Computed values

r²SCAN+D3(BJ) gives CuO2 in Cmcm, orthorhombic a volume of the unit cell (12 atoms) of 108.9 Å³ and a volume per atom of 9.073 Å³.
r²SCAN+D3(BJ) gives AlLiP2S6 in C2/c, monoclinic a unit-cell volume (Z = 4) of 804.9 Å³ and a volume per atom of 20.12 Å³.
DFT (PBEsol) gives TiNb2MoB4C2 in R3m a unit cell volume (hexagonal axes) of 284.4 Å³ and a number of formula units Z of 3.
r2SCAN meta-GGA gives C2LaNi in Amm2, orthorhombic a cell volume of 111.3 Å³ and a number of formula units Z of 2.
PET-OMAD-S (machine-learned potential) predicts that CdIn4S3 in P2/c, monoclinic has a unit-cell volume of 367.0 Å³ and a number of formula units Z of 2.
r2SCAN meta-GGA predicts that BiCu2GdO2Se2 in P4mm, tetragonal has a volume of the conventional unit cell of 135.8 Å³ and a number of formula units Z of 1.
r2SCAN meta-GGA predicts that ScCuSi in Pnma has a volume of the conventional unit cell (Z = 4) of 187.1 Å³.
r2SCAN meta-GGA predicts that AgNaSc2Te4 in P4/mmm, tetragonal has a unit cell volume of 213.3 Å³ and a number of atoms in the cell of 8.
r2SCAN meta-GGA gives CCsNO in Ima2, orthorhombic a volume of the conventional unit cell of 341.3 Å³ and a number of atoms in the cell of 16.
DFT (PBEsol) predicts that AgCd2GaS4 in Pmn2_1, orthorhombic has a cell volume of 365.5 Å³ and a number of formula units Z of 2.
r²SCAN+D3(BJ) gives AuClO in P-1, triclinic a cell volume (Z = 2) of 109.9 Å³.
SevenNet-l3i5 (machine-learned potential) predicts that Ca2F6KRb in Fm-3m, cubic has a cell volume V of 729.3 Å³ and a number of atoms in the cell of 40.
PET-OMat-S (machine-learned potential) gives ordered SrI0.25Cl1.75 in Pm, monoclinic a volume of the unit cell (12 atoms) of 338.0 Å³.
DFT (PBEsol) predicts that AsAuSn in P3m1, trigonal has a unit cell volume of 64.23 Å³ and a number of formula units Z of 1.
PET-OMat-S (machine-learned potential) gives IrCoSi4 in P4/mmm a volume of the unit cell of 85.29 Å³ and a number of formula units Z of 1.
rigid-ion Morse (force field) gives GeO4Sn in P2/c, monoclinic a unit-cell volume of 126.3 Å³ and a number of formula units Z of 2.
r²SCAN+rVV10 gives AlRbSi in P6_3/mmc, hexagonal a unit cell volume (Z = 2) of 179.9 Å³.
r2SCAN meta-GGA gives ordered Ta0.5Nb0.5N in P-6m2, hexagonal a unit cell volume of 42.52 Å³ and a number of atoms in the cell of 4.
DFT (PBEsol) gives Co2CuNi2Ru2 in Pm, monoclinic a unit cell volume (Z = 2) of 161.4 Å³ and a volume per atom of 11.53 Å³.
HSE06 hybrid DFT predicts that MoAl2Cu in Pmmm has a unit cell volume (Z = 1) of 56.89 Å³.
HSE06 hybrid DFT predicts that BeGd2O4 in Pnma, orthorhombic has a conventional cell volume (28 atoms) of 380.0 Å³.
DFT (PBEsol) gives IrRh36Sn23 in R3, rhombohedral a unit cell volume (hexagonal axes, Z = 3) of 3148 Å³ and a volume per atom of 17.49 Å³.
r2SCAN meta-GGA predicts that CuRh2Te4 in Fd-3m has a unit-cell volume (56 atoms) of 1340 Å³.
r2SCAN meta-GGA gives Ag3O2Zn in P2_1/m, monoclinic a cell volume V (12 atoms) of 176.4 Å³ and a volume per atom of 14.70 Å³.